Calculated properties

At the r²SCAN level, Sr2Mg6Ge3 [P-62m] shows an avg. Bader charge (Sr) of 1.36 e, an avg. Bader charge (Mg) of 1.25 e and an avg. Bader charge (Ge) of -2.95 e.
According to r²SCAN, PtGaSn [F-43m] has an avg. Bader charge (Pt) of -1.36 e, an avg. Bader charge (Ga) of 0.57 e and an avg. Bader charge (Sn) of 0.78 e.
According to r²SCAN, Sr2ScNbO6 [C2/m] has an avg. Bader charge (Sr) of 1.63 e, an avg. Bader charge (Sc) of 2.10 e, an avg. Bader charge (Nb) of 2.86 e and an avg. Bader charge (O) of -1.37 e.
According to r2SCAN+U, La4MgMn3O12 [P-1] has an avg. Bader charge (La) of 2.15 e, an avg. Bader charge (Mg) of 1.75 e, an avg. Bader charge (Mn) of 1.87 e and an avg. Bader charge (O) of -1.33 e.
At the r2SCAN+rVV10 level, Cs10AlO5 [Pnnm] shows an avg. Bader charge (Cs) of 0.55 e, an avg. Bader charge (Al) of 2.52 e and an avg. Bader charge (O) of -1.56 e.
At the r2SCAN+U level, Rb2ScPu3O12 [C2/m] shows an avg. Bader charge (Rb) of 0.93 e, an avg. Bader charge (Sc) of 2.15 e, an avg. Bader charge (Pu) of 2.74 e and an avg. Bader charge (O) of -1.02 e.
At the r²SCAN level, UFe2Si2 [I4/mmm] shows an avg. Bader charge (U) of 1.49 e, an avg. Bader charge (Fe) of -0.03 e and an avg. Bader charge (Si) of -0.72 e.
According to r2SCAN+U+rVV10, orthominasragrite (VO(SO4)·5H2O) has an avg. Bader charge (V) of 2.17 e, an avg. Bader charge (H) of 0.65 e, an avg. Bader charge (S) of 4.08 e and an avg. Bader charge (O) of -1.28 e.
At the r²SCAN level, La11Pt4In9 [Cmmm] shows an avg. Bader charge (La) of 1.32 e, an avg. Bader charge (Pt) of -1.64 e and an avg. Bader charge (In) of -0.88 e.
At the r²SCAN level, SrYb2O4 [Pnma] shows an avg. Bader charge (Sr) of 1.57 e, an avg. Bader charge (Yb) of 2.10 e and an avg. Bader charge (O) of -1.44 e.
According to r2SCAN+rVV10, K3Ac2BiSe6 [C2/m] has an avg. Bader charge (K) of 0.80 e, an avg. Bader charge (Bi) of 1.20 e, an avg. Bader charge (Ac) of 2.00 e and an avg. Bader charge (Se) of -1.27 e.
According to r²SCAN, Ni2AuGa2 [P4/mbm] has an avg. Bader charge (Ni) of -0.27 e, an avg. Bader charge (Au) of -0.40 e and an avg. Bader charge (Ga) of 0.47 e.
According to r²SCAN, MgPtAu [Cm] has an avg. Bader charge (Mg) of 1.64 e, an avg. Bader charge (Pt) of -1.00 e and an avg. Bader charge (Au) of -0.63 e.
According to r²SCAN, Mg8InGa2 [C2/m] has an avg. Bader charge (Mg) of 1.32 e, an avg. Bader charge (In) of -3.39 e and an avg. Bader charge (Ga) of -3.58 e.
According to r²SCAN, CsRh2O4 [Pmmn] has an avg. Bader charge (Cs) of 0.88 e, an avg. Bader charge (Rh) of 1.46 e and an avg. Bader charge (O) of -0.95 e.
According to r²SCAN, Ba2LaF8 [Immm] has an avg. Bader charge (Ba) of 1.74 e, an avg. Bader charge (La) of 2.40 e and an avg. Bader charge (F) of -0.73 e.
According to r²SCAN, Y6Cu2Au [Immm] has an avg. Bader charge (Y) of 1.11 e, an avg. Bader charge (Cu) of -1.89 e and an avg. Bader charge (Au) of -2.86 e.
At the r2SCAN+rVV10 level, Ba3Bi2O [Cmcm] shows an avg. Bader charge (Ba) of 1.31 e, an avg. Bader charge (Bi) of -1.25 e and an avg. Bader charge (O) of -1.44 e.
According to r2SCAN+rVV10, CsRb2Bi2Cl9 [P-3m1] has an avg. Bader charge (Cs) of 0.89 e, an avg. Bader charge (Rb) of 0.90 e, an avg. Bader charge (Bi) of 1.71 e and an avg. Bader charge (Cl) of -0.68 e.
According to r²SCAN, Au2PdSn [P4/mmm] has an avg. Bader charge (Au) of -0.32 e, an avg. Bader charge (Pd) of -0.17 e and an avg. Bader charge (Sn) of 0.82 e.
At the r²SCAN level, Pd2AuSi4 [R-3m] shows an avg. Bader charge (Pd) of -0.91 e, an avg. Bader charge (Au) of -0.70 e and an avg. Bader charge (Si) of 0.63 e.
At the r2SCAN+rVV10 level, NH4SbCl6 [C2/c] shows an avg. Bader charge (N) of -1.13 e, an avg. Bader charge (H) of 0.49 e, an avg. Bader charge (Sb) of 2.36 e and an avg. Bader charge (Cl) of -0.53 e.
According to r2SCAN+U, CsFeMo2O8 [P-3m1] has an avg. Bader charge (Cs) of 0.91 e, an avg. Bader charge (Fe) of 2.07 e, an avg. Bader charge (Mo) of 2.77 e and an avg. Bader charge (O) of -1.06 e.
According to r2SCAN+rVV10, UCl3·6H2O [P2/c] has an avg. Bader charge (U) of 2.32 e, an avg. Bader charge (O) of -1.25 e, an avg. Bader charge (H) of 0.62 e and an avg. Bader charge (Cl) of -0.74 e.